Mo₃Y₂Si₄ [P2₁/c] by r2SCAN -> plasma frequency 1.47 eV, rms Fermi velocity 2.16 ×10⁵ m/s, resistivity times mean free path 54.9 ×10⁻¹⁶ Ω m², lowest plasma frequency 1.37 eV, highest plasma frequency 1.56 eV, resistivity times mean free path along best axis 49.2 ×10⁻¹⁶ Ω m²